Simulation summary

orthorhombic Sm3Ba3NaSi6O20 (Ama2) | r²SCAN | shortest Si–O bond length 1.58 Å | shortest Sm–O bond length 2.29 Å | shortest Na–O bond length 2.38 Å | shortest Ba–O bond length 2.62 Å
orthorhombic ZnCo3Mn (Cmcm) | r²SCAN | nearest-neighbour Co–Co distance 2.35 Å | shortest Mn–Co bond length 2.45 Å | shortest Co–Zn bond length 2.47 Å